DFT results

We ran r2SCAN on SrGa2P2 (P63/mmc) and found that its cell volume is 223.6 Å³, its number of formula units Z is 2 and its volume per atom is 22.36 Å³.

We ran PBEsol on the strontium phosphide SrP₃ (#12) and found that its cell volume (16 atoms) is 346.3 Å³ and its volume per atom is 21.64 Å³.

We ran HSE06+D3 on CdAsP (Pna21) and found that its cell volume (12 atoms) is 293.3 Å³.

When SiSn (P3m1) is calculated with GFN1-xTB (tight binding), the cell volume is 219.4 Å³ and the number of formula units Z is 4.

We ran PET-OMat-S (machine-learned potential) on Ta2VN3 (P-6m2) and found that its cell volume is 61.42 Å³ and its number of formula units Z is 1.

When GaIn₆P₂As₅ (#160) is calculated with r2SCAN, the cell volume (hexagonal axes) is 1130 Å³ and the number of formula units Z is 3.

We ran r2SCAN on V6C3N (R3) and found that its cell volume (hexagonal axes) is 301.6 Å³ and its number of atoms in the cell is 30.

We ran HSE06 on the lanthanum yttrium platinum germanide LaYPtGe (#38) and found that its cell volume is 197.2 Å³ and its number of atoms in the cell is 8.